Calculated properties

Crystal	Space group	Functional	Result
Ta₄SiSe₈	F4̄3m, cubic	r²SCAN	unscreened plasma energy of the conduction electrons 1.42 eV; lowest plasmon frequency 0.71 eV; transparency window width above the plasmon energy 0.00 eV; total solar absorptance of an opaque surface 67 %; T_vis of a 10 nm film 44 %; average interband contribution to Im(ε) in the 800–2500 nm range 4.6
KAgSbSe₃	P2₁/m, monoclinic	r2SCAN+rVV10	absorptive part of the interband relative permittivity at 0.5 eV 19; absorptive part of the interband relative permittivity at 0.75 eV 12; absorptive part of the interband relative permittivity at 1 eV 5.5; absorptive part of the interband relative permittivity at 1.25 eV 4.1; absorptive part of the interband relative permittivity at 1.5 eV 1.9; absorptive part of the interband relative permittivity at 2 eV 1.5